First-principles data

crystal; symmetry; functional; result
BaSrCdAs2; Cmc21; r²SCAN; "volume of the conventional unit cell 612.7 Å³; number of formula units Z 4"
Sc₂H; P3m1; PBE; conventional cell volume (3 atoms) 51.69 Å³
CsSbO₂; C2/c; AM05; unit cell volume (Z = 4) 389.1 Å³
InYAl₂N₄; Pm; PBE; "cell volume V 107.6 Å³; number of formula units Z 1"
In₃BAs₂Sb₂; P3m1; PBEsol; "cell volume 220.2 Å³; number of atoms in the cell 8; volume per atom 27.52 Å³"
Sc₃MoN₅; C2/m; r²SCAN; unit cell volume (Z = 16) 1773 Å³
Zr₃Pd₂NiAl₃; P6̄2m; MS0; "unit-cell volume 152.8 Å³; number of atoms in the cell 9; volume per atom 16.98 Å³"
WTc4; I4/m; r²SCAN; "unit-cell volume 146.5 Å³; number of atoms in the cell 10"
SrPdAg₄; P6̄m2; HSE06; "cell volume V 128.3 Å³; number of formula units Z 1"
NbPtSi₂; P4/nmm; PBEsol; "unit cell volume 120.3 Å³; number of atoms in the cell 8"
Nb4CoAg2; Cmmm; r²SCAN; "cell volume V (14 atoms) 231.7 Å³; volume per atom 16.55 Å³"
Pd₂S₃; Pmmn; r²SCAN; "unit cell volume 223.6 Å³; number of formula units Z 2"
BiSb₃O₆; P1̄; r²SCAN; "conventional cell volume (Z = 2) 346.8 Å³; volume per atom 17.34 Å³"
Pd₃PtGe₄; Pm; PBEsol; "conventional cell volume 127.3 Å³; number of atoms in the cell 8"
L12 ScAl₃; -; r²SCAN; "volume of the conventional unit cell 68.23 Å³; number of formula units Z 1"
Y₃InSc₄Te₄; I4mm; PET-OMAD-S (machine-learned potential); unit cell volume (24 atoms) 593.9 Å³
Zr₂Zn₃Ga; Pmm2; r2SCAN+SOC; "unit cell volume 102.2 Å³; number of atoms in the cell 6"
HgBeP; P63/mmc; MACE-MPA-0 (machine-learned potential); volume of the unit cell (6 atoms) 110.2 Å³
Cs₂Sn₂O₃; R3̄m; HSE06; volume of the unit cell (hexagonal axes, 21 atoms) 558.2 Å³
TaNb₂Mo₉; Immm; PBEsol; unit cell volume (Z = 2) 378.9 Å³
HgHfTiAg; Cmm2; r²SCAN; "unit-cell volume 153.8 Å³; number of atoms in the cell 8"
Cu₃Ge; P6₃/mmc; WC; unit-cell volume (Z = 2) 99.20 Å³
PbGeO₃; R3̄; r2SCAN+rVV10; unit-cell volume (hexagonal axes, Z = 6) 450.3 Å³
tetragonal TlReO₄; -; r²SCAN; "volume of the conventional unit cell (Z = 4) 438.0 Å³; volume per atom 18.25 Å³"